PmTiSbO6 (P-31c) by r2SCAN meta-GGA -> unit cell volume (Z = 2) 235.8 Å³
Cd2Zn2Sn3GeO12 (R3) by MACE-MPA-0 (machine-learned potential) -> unit cell volume (hexagonal axes, 60 atoms) 737.3 Å³
monoclinic K4BN2Cl (#14) by r2SCAN meta-GGA -> unit cell volume 774.1 Å³, number of atoms in the cell 32
orthorhombic Ba2SiO4 (Pnma) by PET-OMAD-S (machine-learned potential) -> unit-cell volume (28 atoms) 440.0 Å³
3C-carborundum by PW91 -> conventional cell volume (8 atoms) 84.00 Å³
cubic Ba2ScRuO6 (#225) by HSE06 hybrid DFT -> unit cell volume (Z = 4) 533.2 Å³
monoclinic Zn2SnSe2S2 (#5) by DFT-LDA -> unit cell volume 315.4 Å³, number of atoms in the cell 14, volume per atom 22.53 Å³
trigonal Ge2Ga2Te5 (#164) by DFT-LDA -> unit-cell volume 233.8 Å³, number of atoms in the cell 9
YPdCuGa2 (I-4m2) by r2SCAN meta-GGA -> volume of the unit cell 176.7 Å³, number of atoms in the cell 10
rhombohedral HfZrS4 (#166) by MACE-MPA-0 (machine-learned potential) -> volume of the conventional unit cell (hexagonal axes, 18 atoms) 330.1 Å³
trigonal Pt2Be2Si (#164) by DFT (PBEsol) -> unit cell volume (Z = 1) 67.10 Å³, volume per atom 13.42 Å³
Cs2Cu2ZrTe4 (C222) by DFT (PBEsol) -> volume of the conventional unit cell 590.0 Å³, number of atoms in the cell 18
orthorhombic Au2CuAgIn4Te8 (#38) by DFT (PBEsol) -> unit cell volume (Z = 2) 1022 Å³, volume per atom 31.93 Å³
WC (Fm-3m) by r²SCAN+rVV10 -> conventional cell volume (Z = 4) 82.72 Å³
orthorhombic ScRhSi2 (#62) by r2SCAN meta-GGA -> volume of the conventional unit cell 241.8 Å³, number of formula units Z 4
Mg5Sc3 (I4/mmm) by r2SCAN meta-GGA -> cell volume V 366.3 Å³, number of atoms in the cell 16
orthorhombic Ho2Hg3Pb3 (#47) by r2SCAN meta-GGA -> unit-cell volume 203.8 Å³, number of formula units Z 1, volume per atom 25.48 Å³
cubic La3Li3Sb4 (#220) by DFT (PBEsol) -> cell volume 966.6 Å³, number of atoms in the cell 40, volume per atom 24.17 Å³
TiFeSb (F-43m) by r2SCAN meta-GGA -> unit-cell volume 216.1 Å³, number of formula units Z 4
Y2Ga4ScAlN8 (P3m1) by DFT (PBEsol) -> volume of the conventional unit cell 210.0 Å³, number of formula units Z 1, volume per atom 13.12 Å³
orthorhombic SrPtZnSi2 (#22) by vdW-DF -> cell volume (Z = 4) 394.7 Å³, volume per atom 19.74 Å³
rhombohedral NiTe (nickel monotelluride) (#160) by r2SCAN meta-GGA -> unit cell volume (hexagonal axes, 18 atoms) 344.2 Å³
monoclinic Hf3ZrIr4Ni4 (#8) by HSE06 hybrid DFT -> volume of the unit cell 374.9 Å³, number of formula units Z 2, volume per atom 15.62 Å³
YThCTe (R3m) by r2SCAN meta-GGA -> unit cell volume (hexagonal axes, 12 atoms) 285.0 Å³